Simulation summary

We ran r2SCAN+rVV10 on GeS (germanium monosulfide) (space group #63) and found that its D_calc is 4.33 g/cc. Measurements on GeS (amorphous) find a density of 3.31 g/cm³ (freshly precipitated powder).
We ran r²SCAN on Ti3C (space group #71) and found that its D_calc is 4.42 g/cc, its formation energy ΔE_cp relative to the most competing phases is 80 meV per atom, its energy of cohesion is 5.90 eV per atom and its N(E_F) is 0.90 per eV per atom.
When MnW (space group #221) is calculated with r²SCAN, the D_calc is 14.29 g/cc, the energy of cohesion is 5.33 eV per atom and the N(E_F) is 0.884 per eV per atom.
When amorphous iron-chromium-boron (62 at.% Fe, 20 at.% Cr and 18 at.% B) is calculated with r²SCAN (remark: a learned potential made the glass), the material density is 7.13 g/cc.
When InTlNa2Br4 (space group #74) is calculated with PBEsol, the D_calc is 4.664 g/cc, the average nearest-neighbor distance is 3.063 Å, the lattice parameter a is 8.831 Å, the lattice constant b is 8.839 Å and the cell parameter along the c axis is 12.49 Å.
When amorphous Al18.8B12.4Y8.8O60 is calculated with r2SCAN+rVV10 (remark: a learned potential made the glass), the material density is 3.355 g/cc, the Young's modulus E is 100.063 GPa, the cation coordination number (mean) is 4.542, the bond length averaged over all bonds is 1.881 Å and the ΔE_f is -3.178 eV per atom.
When ordered In0.5Ga1.5O3 (space group #146) is calculated with r²SCAN, the D_calc is 6.74 g/cc, the formation energy ΔE_cp relative to the most competing phases is 44 meV per atom and the energy of cohesion is 4.78 eV per atom.
When Pd48BP15 (space group Cm) is calculated with PBEsol, the D_calc is 10.24 g/cc, the formation energy ΔE_cp relative to the most competing phases is -2 meV per atom and the N(E_F) is 0.35 per eV per atom.
We ran r2SCAN+U on ErCrO4 (space group I41/amd) and found that its D_calc is 6.12 g/cc and its formation energy ΔE_cp relative to the most competing phases is -11 meV per atom.
When Sn4Li2B9N9Se8 (space group #156) is calculated with r2SCAN+rVV10, the D_calc is 4.34 g/cc, the formation energy ΔE_cp relative to the most competing phases is 55 meV per atom, the energy of cohesion is 5.36 eV per atom and the N(E_F) is 0.21 per eV per atom.
When AlIr2Sm2 (space group #71) is calculated with r²SCAN, the D_calc is 11.28 g/cc, the formation energy ΔE_cp relative to the most competing phases is -13 meV per atom and the N(E_F) is 0.53 per eV per atom.
When amorphous Sn57Zn43 oxide is calculated with r2SCAN+rVV10 (remark: a learned potential made the glass), the material density is 6.36 g/cc.
We ran r²SCAN on TiSc3As4 (space group #65) and found that its D_calc is 5.12 g/cc, its formation energy ΔE_cp relative to the most competing phases is 32 meV per atom, its energy of cohesion is 4.96 eV per atom and its N(E_F) is 0.32 per eV per atom.
We ran r2SCAN+rVV10 on RbH2SeI (space group #51) and found that its D_calc is 3.12 g/cc, its formation energy ΔE_cp relative to the most competing phases is 35 meV per atom and its energy of cohesion is 2.59 eV per atom.
We ran r2SCAN+U on CuMg2V2O8 (space group P-1) and found that its D_calc is 3.59 g/cc.
We ran r2SCAN+U on Ga2CrO5 (space group Cc) and found that its D_calc is 5.77 g/cc, its formation energy ΔE_cp relative to the most competing phases is 54 meV per atom and its N(E_F) is 0.05 per eV per atom.
When NiIr2Cu (space group P4mm) is calculated with r²SCAN, the D_calc is 16.56 g/cc, the formation energy ΔE_cp relative to the most competing phases is 74 meV per atom, the energy of cohesion is 5.64 eV per atom and the N(E_F) is 0.92 per eV per atom.
When AlNi6W (space group #123) is calculated with r²SCAN, the D_calc is 10.35 g/cc, the formation energy ΔE_cp relative to the most competing phases is 24 meV per atom, the energy of cohesion is 5.16 eV per atom and the N(E_F) is 0.78 per eV per atom.
When WSeS (tungsten sulfoselenide) (space group #164) is calculated with optB88-vdW, the D_calc is 8.25 g/cc and the formation energy ΔE_cp relative to the most competing phases is 11 meV per atom.
When amorphous cobalt-zirconium-molybdenum-silicon (60 at.% Co, 12 at.% Zr, 8 at.% Mo and 20 at.% Si) is calculated with r²SCAN (remark: a learned potential made the glass), the material density is 7.806 g/cc and the ΔE_f is -0.167 eV per atom.
We ran r2SCAN+rVV10 on WMo2Te6 (space group Cm) and found that its D_calc is 8.14 g/cc, its formation energy ΔE_cp relative to the most competing phases is 13 meV per atom and its energy of cohesion is 4.17 eV per atom.
We ran vdW-DF3-opt2 on GaAs (gallium arsenide) (space group #62) and found that its D_calc is 4.40 g/cc and its formation energy ΔE_cp relative to the most competing phases is 191 meV per atom. Measurements on GaAs (F-43m) find a density of 5.32 g/cm³ (semi-insulating).
We ran r²SCAN on GaB2AlN3As (space group #6) and found that its D_calc is 4.719 g/cc, its average nearest-neighbor distance is 1.752 Å, its lattice parameter a is 4.872 Å, its lattice constant b is 3.093 Å, its cell parameter along the c axis is 5.493 Å and its ∠(a, c) of the conventional cell is 90.04 deg.
When Fe4Sr3O9 (space group #6) is calculated with PBEsol, the D_calc is 4.73 g/cc and the formation energy ΔE_cp relative to the most competing phases is 148 meV per atom.